* TaMo3 (Immm), (103) surface: DFT-r2SCAN electron work function 3.88 eV
* face-centered cubic lead, (110)-oriented surface, outermost layer a half-occupied layer of Pb, subsurface Pb: DFT-r2SCAN electron work function 3.73 eV; vs experimental value: Pb (A1 (fcc), Fm-3m): work function 4.02 eV (thermionic emission)
* Co-Pd compound CoPd3 (P4/mmm, #123), (110)-oriented surface, 5.7 Å film: HSE12s electron work function 4.75 eV
* strontium iridium gallium silicide (SrIr2GaSi) (P4/nmm, #129), (201)-oriented surface: DFT-r2SCAN electron work function 3.30 eV